At the DFT (r2SCAN) level, Sc₅TeSe₅ (C2/m) shows a n(Sc 3d) per atom summed over filled states of 1.8, an EF-referenced center of mass of the occupied Sc 3d partial DOS of -3.41 eV, a n(Te 5s) per atom summed over filled states of 1.7, an EF-referenced center of mass of the occupied Te 5s partial DOS of -13.10 eV, a n(Te 5p) per atom summed over filled states of 4.6 and an EF-referenced center of mass of the occupied Te 5p partial DOS of -4.74 eV.
At the r²SCAN+U level, NaCoScCl₆ (P3̄1c) shows a n(Co 3d) per atom summed over filled states of 7.2, an occupied Co 3d band centre relative to the VBM of -2.69 eV, a n(Sc 3d) per atom summed over filled states of 1.5, a n(Cl 3p) per atom summed over filled states of 5.6 and an occupied Cl 3p band centre relative to the VBM of -1.65 eV.
At the DFT (r2SCAN) level, CuCrTiS4 (P2/m) shows a n(Cu 3d) per atom summed over filled states of 9.7, an EF-referenced center of mass of the occupied Cu 3d partial DOS of -2.27 eV, a n(Cr 3d) per atom summed over filled states of 4.8, an EF-referenced center of mass of the occupied Cr 3d partial DOS of -2.71 eV, a n(Ti 3d) per atom summed over filled states of 2.6 and an EF-referenced center of mass of the occupied Ti 3d partial DOS of -3.49 eV.
According to DFT (r2SCAN), MgPt₃ (Cmmm) has a n(Pt 5d) per atom summed over filled states of 9.1 and an EF-referenced center of mass of the occupied Pt 5d partial DOS of -3.40 eV.
At the r²SCAN+rVV10 level, Tl₃LaY₂Se₆ (C2/m) shows a n(Tl 6s) per atom summed over filled states of 1.9, an occupied Tl 6s band centre relative to the VBM of -4.82 eV, a n(Tl 6p) per atom summed over filled states of 0.9, a n(La 5d) per atom summed over filled states of 1.8, a n(La 4f) per atom summed over filled states of 0.2 and an occupied La 4f band centre relative to the VBM of -1.78 eV.
According to DFT (r2SCAN), tetragonal Rh₂CoSb has a n(Rh 4d) per atom summed over filled states of 8.5, an EF-referenced center of mass of the occupied Rh 4d partial DOS of -2.83 eV, a n(Co 3d) per atom summed over filled states of 7.7, an EF-referenced center of mass of the occupied Co 3d partial DOS of -2.34 eV, a n(Sb 5s) per atom summed over filled states of 1.5 and an EF-referenced center of mass of the occupied Sb 5s partial DOS of -11.05 eV.
According to DFT (r2SCAN), UOs2Si2 (I4/mmm) has a n(Si 3p) per atom summed over filled states of 2.7 and an EF-referenced center of mass of the occupied Si 3p partial DOS of -4.14 eV.
According to r²SCAN+rVV10, rock-salt PbSe (Fm-3m) has a n(Pb 6s) per atom summed over filled states of 1.9, an occupied Pb 6s band centre relative to the VBM of -7.59 eV, a n(Pb 6p) per atom summed over filled states of 1.6, a n(Se 4p) per atom summed over filled states of 4.6 and an occupied Se 4p band centre relative to the VBM of -2.51 eV.